| Compound | Symmetry | Method | Result |
|---|---|---|---|
| BN | P-6m2 | r2SCAN+rVV10 | unit-cell volume (4 atoms) 34.97 Å³ |
| Ag4IrY5 | P4/mmm | r2SCAN | unit cell volume (10 atoms) 229.9 Å³; volume per atom 22.99 Å³ |